Simulation summary

Q: What does r2SCAN give for Rh3Zn7 (No. 12)?
A: The distance between the nearest rhodium and zinc atoms is 2.52 Å and the first-neighbor distance r(Zn–Zn) is 2.58 Å.

Q: What does r2SCAN give for Ir3MoZr4 (No. 139)?
A: The distance between the nearest zirconium and iridium atoms is 2.85 Å and the distance between the nearest zirconium and molybdenum atoms is 2.85 Å.

Task: estimate the r2SCAN result for Mo4Sc3 (No. 139).
Answer: first-neighbor distance r(Mo–Mo) 2.64 Å and distance between the nearest scandium and molybdenum atoms 2.89 Å

Q: What does r²SCAN+rVV10 give for Ba6Sn2OS (Fm-3m)?
A: The distance between the nearest barium and oxygen atoms is 2.70 Å, the distance between the nearest barium and sulfur atoms is 2.98 Å and the distance between the nearest barium and tin atoms is 4.02 Å.

Task: estimate the r²SCAN+U+rVV10 result for Br8Hg2V3 (No. 12).
Answer: distance between the nearest vanadium and bromine atoms 2.52 Å and distance between the nearest mercury and bromine atoms 3.63 Å

Task: estimate the r2SCAN result for Ca2Pt2Sr (No. 36).
Answer: first-neighbor distance r(Pt–Pt) 2.80 Å, distance between the nearest calcium and platinum atoms 2.84 Å and distance between the nearest strontium and platinum atoms 3.34 Å

Q: What does r2SCAN give for CuAlHfS4 (Imma)?
A: The distance between the nearest copper and sulfur atoms is 2.30 Å, the distance between the nearest aluminum and sulfur atoms is 2.43 Å and the distance between the nearest hafnium and sulfur atoms is 2.53 Å.

Task: estimate the r2SCAN result for Hf3Zr3Sn2 (Pmmm).
Answer: distance between the nearest hafnium and tin atoms 3.13 Å, distance between the nearest hafnium and zirconium atoms 3.13 Å and first-neighbor distance r(Zr–Zr) 3.13 Å

Task: estimate the r²SCAN+rVV10 result for ordered W0.75Mo0.25Te0.5Se1.5 (No. 187).
Answer: distance between the nearest tungsten and selenium atoms 2.54 Å and distance between the nearest molybdenum and tellurium atoms 2.69 Å

Q: What does r²SCAN+U+rVV10 give for CsNaMoBr6 (P312)?
A: The distance between the nearest molybdenum and bromine atoms is 2.56 Å, the distance between the nearest sodium and bromine atoms is 2.90 Å and the distance between the nearest cesium and bromine atoms is 3.56 Å.

Task: estimate the r2SCAN result for Sr3Zr2O7 (I4/mmm).
Answer: distance between the nearest zirconium and oxygen atoms 2.07 Å and distance between the nearest strontium and oxygen atoms 2.40 Å

Q: What does r2SCAN give for CuF5Sr (No. 15)?
A: The distance between the nearest copper and fluorine atoms is 1.84 Å and the distance between the nearest strontium and fluorine atoms is 2.37 Å.

Task: estimate the r²SCAN+rVV10 result for NaHgPS4 (I-4).
Answer: distance between the nearest phosphorus and sulfur atoms 2.05 Å, distance between the nearest mercury and sulfur atoms 2.55 Å and distance between the nearest sodium and sulfur atoms 2.70 Å

Task: estimate the r²SCAN+U result for Na2CdFeCl6 (P1).
Answer: distance between the nearest iron and chlorine atoms 2.43 Å, distance between the nearest cadmium and chlorine atoms 2.58 Å and distance between the nearest sodium and chlorine atoms 2.72 Å

Q: What does r2SCAN give for NbNiZn (Pmma)?
A: The first-neighbor distance r(Zn–Zn) is 2.42 Å, the distance between the nearest nickel and zinc atoms is 2.43 Å and the distance between the nearest niobium and nickel atoms is 2.62 Å.

Task: estimate the r²SCAN+rVV10 result for Sb4Sr3Zn2 (No. 12).
Answer: distance between the nearest zinc and antimony atoms 2.75 Å and distance between the nearest strontium and antimony atoms 3.24 Å

Q: What does r2SCAN give for AgSc8Te3 (No. 6)?
A: The distance between the nearest scandium and silver atoms is 2.82 Å and the distance between the nearest scandium and tellurium atoms is 2.86 Å.

Task: estimate the r²SCAN+rVV10 result for CsPtSe3U (No. 63).
Answer: distance between the nearest platinum and selenium atoms 2.49 Å, distance between the nearest uranium and selenium atoms 2.81 Å and distance between the nearest cesium and selenium atoms 3.58 Å

Q: What does r2SCAN give for AgCl4Na3 (No. 139)?
A: The distance between the nearest silver and chlorine atoms is 2.79 Å and the distance between the nearest sodium and chlorine atoms is 2.79 Å.

Q: What does r2SCAN give for As7Cu9La2Mn3 (No. 174)?
A: The distance between the nearest copper and arsenic atoms is 2.43 Å, the distance between the nearest manganese and arsenic atoms is 2.60 Å and the distance between the nearest lanthanum and arsenic atoms is 3.08 Å.

Task: estimate the r2SCAN result for FePSe (No. 14).
Answer: distance between the nearest iron and phosphorus atoms 2.19 Å and distance between the nearest phosphorus and selenium atoms 2.38 Å

Q: What does r2SCAN give for Fr3H6Ir (No. 225)?
A: The distance between the nearest iridium and hydrogen atoms is 1.68 Å and the distance between the nearest francium and hydrogen atoms is 2.96 Å.

Task: estimate the r²SCAN+rVV10 result for ThSnCl6 (P-31c).
Answer: distance between the nearest thorium and chlorine atoms 2.69 Å and distance between the nearest tin and chlorine atoms 2.82 Å

Task: estimate the r2SCAN result for Au2Ca3Ge4 (No. 12).
Answer: first-neighbor distance r(Ge–Ge) 2.42 Å, distance between the nearest gold and germanium atoms 2.48 Å, distance between the nearest calcium and gold atoms 3.25 Å and distance between the nearest calcium and germanium atoms 3.26 Å